{"compound": "CsLiMoO4", "space_group": "R3", "method": "r2SCAN+rVV10", "highest longitudinal piezoelectric stress constant [C m⁻²]": 0.38, "hydrostatic piezoelectric coefficient dh [pC/N]": 7.9, "lowest eigenvalue of the piezoelectric strain tensor d_3jk (field along polar axis 3) [pC/N]": -7.2}